Simulation summary

rSCAN predicts that CaAuSi (P-6m2) has a unit cell volume (Z = 1) of 64.09 Å³ and a volume per atom of 21.36 Å³.

DFT-HSE06 gives Rb2LiZrOF5 (I4mm) a unit cell volume of 313.9 Å³ and a number of formula units Z of 2.

DFT-r2SCAN gives AlBiO3 (C2/m) a unit cell volume (20 atoms) of 242.9 Å³.

SevenNet-l3i5 (machine-learned potential) predicts that MgHg2ZnSe4 (C2) has a unit cell volume of 897.4 Å³ and a number of atoms in the cell of 32.

DFT-HSE06 gives LuCo4Ga (F-43m) a unit cell volume (24 atoms) of 352.0 Å³ and a volume per atom of 14.66 Å³.

DFT-HSE06 predicts that SrNiTeO6 (P312) has a unit cell volume (9 atoms) of 118.0 Å³ and a volume per atom of 13.11 Å³.

DFT-PBEsol predicts that AgCdVSO3 (P1) has a unit cell volume (7 atoms) of 121.2 Å³.

DFT-PBEsol predicts that YTa2Rh3 (P4/mmm) has a unit cell volume (Z = 1) of 102.8 Å³.